Calculated properties

LaZnPO (R-3m) by r2SCAN → electronic permittivity by r2SCAN 7.87
KF3 (R-3m) by r2SCAN → electronic permittivity by r2SCAN 2.01